compound  space group  case  functional  remark  result  experiment
tetragonal K$_4$TeO$_5$(112) surface  I4  -  r2SCAN meta-GGA  may be polar  surface energy 0.5 J/m2  -
trigonal LaScPd$_2$Si$_2$  P$\bar{3}$m1  -  r2SCAN meta-GGA  -  electron occupation of the 4d subshell per palladium atom 9.2; DOS-weighted average of E − E$_F$ over occupied Pd 4d states -3.71 eV; electron occupation of the 3p subshell per silicon atom 3.1; DOS-weighted average of E − E$_F$ over occupied Si 3p states -2.64 eV  -
TiNi2Si6  P-3m1  -  r2SCAN meta-GGA  -  unit-cell parameter a 3.695 Å; lattice constant c 10.70 Å; calculated density 4.379 g cm⁻³; average nearest-neighbor distance ⟨d$_{NN}$⟩ 2.340 Å  -
tetragonal Ca$_4$Ag$_3$Bi$_8$  P$\bar{4}$m2  -  r2SCAN+rVV10  -  DOS at the Fermi level 0.54 per eV per atom  -
TiW(100) [bcc (100)] on top of HoTe(100)  -  -  r2SCAN+rVV10  -  work of separation 2.20 J/m2; shortest nearest-neighbour distance across the interface 2.85 Å; contact potential difference Φ(TiW) − Φ(HoTe) 0.80 eV  -
rock salt MgS  -  lithium dopant on a magnesium site  r2SCAN with HSE06 band edges  further charges may be stable  ZPL position for electron capture by a center of charge 0 3.28 eV  -
Ba5Sb9  Fdd2  121Sb Mössbauer spectrum  r2SCAN+rVV10  -  average Mössbauer isomer shift (IS) referenced to InSb -0.57 mm/s  -
monoclinic NaSr$_3$Fe$_8$As$_8$(221) surface  C2/m  -  r2SCAN meta-GGA  -  surface energy 0.7 J/m2  -
tetragonal UNBr  P4/nmm  neutral bromine vacancy, bromine-rich environment  r2SCAN+rVV10  -  formation energy of the unrelaxed defect 3.58 eV  -
orthorhombic K$_2$CdPb  Cmcm  -  r2SCAN+SOC  The undoped crystal's own electrons and holes change the coefficient by 10 μV/K or more up to 10¹⁸ per cm³ at 300 K, up to 10²⁰ at 600 K and up to 10²⁰ at 900 K, and the second set's often at heavier doping and lower temperature too. Those values, of which some even have their sign reversed, hang on the gap, and on giving electrons and holes the same relaxation time. r2SCAN usually makes a gap too narrow. HSE06 gives these bands a gap of 0.36 eV  undoped a-axis Seebeck coefficient at 300 K 60 μV K⁻¹; undoped a-axis Seebeck coefficient at 600 K 58 μV K⁻¹; undoped a-axis Seebeck coefficient at 900 K 79 μV K⁻¹; thermoelectric power of the undoped crystal parallel to the b axis at 300 K 295 μV K⁻¹; thermoelectric power of the undoped crystal parallel to the b axis at 600 K 188 μV K⁻¹; thermoelectric power of the undoped crystal parallel to the b axis at 900 K 182 μV K⁻¹  -
tetragonal WRh$_4$  I4/mmm  -  r2SCAN meta-GGA  without LO-TO splitting  highest Γ-point phonon frequency 237 cm-1  -
cubic PbF$_2$  Fm$\bar{3}$m  -  HSE06 hybrid DFT  -  theoretical minimum vertical gap between the valence and conduction bands 5.86 eV  band gap = 5.0 eV (cubic)
monoclinic NiTeO$_4$  P2$_1$/c  -  r2SCAN+U  -  ΔH$_f$ -1.2 eV atom⁻¹  -
rhombohedral Mg$_3$SnCl$_8$  R$\bar{3}$m  -  r2SCAN+rVV10  -  convex hull distance ΔE$_{hull}$ 62 meV/atom; E$_{coh}$ 3.53 eV atom⁻¹; calculated density 2.72 g cm⁻³; formation energy per atom including spin-orbit coupling -1.912 eV atom⁻¹  -
trigonal NiSe$_2$  P$\bar{3}$m1  -  r2SCAN+rVV10  -  imaginary part of the interband dielectric function at 3 eV 7.7; imaginary part of the interband dielectric function at 5 eV 4.6  -
tetragonal MgPt$_2$Zn$_2$  P4/mbm  -  r2SCAN meta-GGA  -  unscreened free-carrier plasma energy ħω_p 5.79 eV; minimum unscreened ħω_p over polarizations 5.04 eV; lowest bulk plasmon energy 14.62 eV; negative of the ratio of the real to the imaginary part of the permittivity at 633 nm 0.63; solar absorptivity of the opaque material 37 %; T$_{vis}$ of a 10 nm film 35 %  -
BiZnF5  P21/c  -  r2SCAN shifted to the HSE06 gap+SOC  -  refractive index at 589 nm at 31° to the c axis 1.67; refractive index along the b axis at 589 nm 1.69; index of refraction at 36° to the a-axis for a wavelength of 589 nm 1.71  -
monoclinic MgAg$_2$Zn$_2$  C2/m  -  r2SCAN meta-GGA  -  spectral position of the reflectivity minimum 610 nm; minimum reflectance of the dip 71 %  -
tetragonal Tl$_2$BiCuCl$_6$  I4mm  -  r2SCAN+rVV10  -  energy separation ΔE to the next valence band 0.29 eV  -
Fe2Ge3O8  C2/m  -  r2SCAN+U  -  mean Fe Bader volume 10.8 Å3; mean Ge Bader volume 6.1 Å3; mean O Bader volume 12.2 Å3  -
(HBr)(Br2)  P-1  -  r2SCAN+rVV10 shifted to the HSE06 gap  -  RI (λ = 589 nm, ⊥ ab plane) 1.65; index of refraction at 40° to the a-axis for a wavelength of 589 nm 1.83; 589 nm refractive index along an indicatrix axis inclined at 34° to b 3.07  -
trigonal Tl$_2$NpBr$_6$  P$\bar{3}$1m  -  r2SCAN+rVV10  -  convex hull distance ΔE$_{hull}$ 53 meV/atom; E$_{coh}$ 3.38 eV atom⁻¹; calculated density 5.37 g cm⁻³  -
Hf2SiO6  P312  -  r2SCAN meta-GGA  -  total magnetic moment per atom 0.0 μB/atom  -
monoclinic SrBiCoRuO$_6$  Pc  -  r2SCAN+U  -  m$_h$* (2° from a) 2.1 m₀; hole mass along the b-axis 4.0 m₀; m* of holes at 2° from the normal to (001) 14 m₀  -